Compound  Space group  Method  Total magnetization [μB per formula unit]  μ_0M_s [T]
Na3CmCl6  R3  r²SCAN+rVV10  7  0.31